Computed values

[r²SCAN+rVV10] a-Al₀.₉₁Zr₀.₀₉O₀.₇₆N₀.₅₃ (remark: a learned potential made the glass): harmonic heat capacity (500 K) = 0.907 J/(g K), harmonic heat capacity (600 K) = 0.956 J/(g K)
[r²SCAN+U+rVV10] CrRb₂Cl₃F [Immm]: nearest neighbours (Cr–F) = 2.01 Å, nearest neighbours (Cr–Cl) = 2.58 Å, nearest neighbours (Rb–Cl) = 3.19 Å
[r²SCAN+rVV10] WC(101̄0)/BaPd(010): work of separation = 1.68 J/m², shortest distance across = 2.68 Å, contact potential = 3.40 eV
[the study of a defect (r²SCAN+rVV10, along one configuration coordinate)] TaBa₃As₃O [Pnma], germanium incorporated on the arsenic sublattice: width of the defect's emission band at half its height, at 300 K = 0.26 eV, defect's Huang-Rhys factor = 8.5
[HSE06] fluorobenzoic acid [P2₁/c]: computed least direct gap = 4.48 eV, computed band gap with spin-orbit coupling = 4.34 eV
[r2SCAN] Al₅C₃N [P6₃/mmc], neutral aluminum vacancy defect, Wyckoff 4f, x = 1/3, y = 2/3, z = 0.05, aluminum-rich growth: unrelaxed formation energy = 6.27 eV
[r²SCAN+rVV10] AlLiRb₂Cl₆ [Fm3̄m]: field gradient Vzz (Rb) = 0.00 ×10²¹ V/m², field gradient Vzz (Li) = 0.00 ×10²¹ V/m², field gradient Vzz (Al) = 0.00 ×10²¹ V/m², field gradient Vzz (Cl) = 11.7 ×10²¹ V/m², field gradient's asymmetry (Cl) = 0.00, quadrupole coupling size (Cl) = 23.1 MHz
[r²SCAN+rVV10] LaTe3 [Cmcm]: plasma frequency = 5.77 eV, rms Fermi velocity = 14.5 ×10⁵ m/s, resistivity times mean free path = 21.6 ×10⁻¹⁶ Ω m², lowest plasma frequency = 0.57 eV, highest plasma frequency = 7.12 eV, resistivity times mean free path along best axis = 14.2 ×10⁻¹⁶ Ω m²